Calculations on monoclinic zirconium tetrachloride (ZrCl4) (P2/c, No. 13) with PET-MAD-S 1.6+D3(BJ) (machine-learned potential) yield a volume of the unit cell of 274.0 Å³ and a number of atoms in the cell of 10.

With PET-MAD-S 1.6 (machine-learned potential), we obtain for Mg2PCl (P3m1) a volume of the unit cell (4 atoms) of 85.94 Å³.